1. CaMgSi [Pnma], holes: HSE06+SOC thermopower S with 1e+19 carriers/cm³ at 600 K 247 μV K⁻¹, thermopower S with 1e+20 carriers/cm³ at 600 K 147 μV K⁻¹, thermopower S with 1e+21 carriers/cm³ at 600 K 68 μV K⁻¹